Computed values

We ran r2SCAN+U on TlFeW2O8 (space group P-3m1, trigonal) and found that its m_n* parallel to the (001) plane is 2.7 m_e.
When (HCl)2(Br2) (space group P-1) is calculated with r2SCAN+rVV10, the m_e* at 26° from the (010) plane normal is 0.83 m_e, the electron mass in a direction 22° away from the perpendicular to the b–c plane is 9.9 m_e and the effective mass of electrons at an angle of 13° to the crystallographic c axis is 28 m_e.
We ran r2SCAN+rVV10 on C16H22N2 (space group P-1, triclinic) and found that its electron effective mass at 13° from [110] is 2.7 m_e, its electron effective mass at 23° from [1−10] is 5.5 m_e and its effective mass of electrons at an angle of 13° to the normal of the ab plane is 24 m_e.
We ran r2SCAN+rVV10 on ZrSe2I2 (space group C2/m, monoclinic) and found that its electron effective mass m_e* along the b direction is 1.1 m_e, its electron effective mass at 4° from [101] is 1.6 m_e and its electron effective mass at 6° from [10−1] is 2.9 m_e.